Computed values

Crystal  Space group  System  Method  Remark  Magnetic moment [μB/atom]
FeGaAlRhO6  Cm  -  r2SCAN+U  -  0.00
CaFe3Ti4O12  Im-3  -  r2SCAN+U  the magnetic order is undecided  0.60
FeNi2Zn  Cmmm  -  r2SCAN  -  1.02
Ta3Ni2Ga  C2/m  -  r2SCAN  the magnetic order is undecided  0.01
Cs2TcP2  Ibam  -  r2SCAN+rVV10  -  0.04
MnPt2Se6  C2/m  -  r2SCAN+rVV10  -  0.00
Co6Cu3AlIn2  C2/m  -  r2SCAN  -  0.80
Ba2Ta2O7  Immm  -  r2SCAN+rVV10  -  0.00
Ba3O  P63/mcm  -  r2SCAN  -  0.29
mercury indium selenide (HgIn2Se4)  Fd-3m  -  r2SCAN+rVV10  -  0.00
LaCoGe  P4/nmm  spins alternating (001) planes  HISS  -  0.00
Sc4Zr3Ge2N10  P-3m1  -  r2SCAN  -  0.00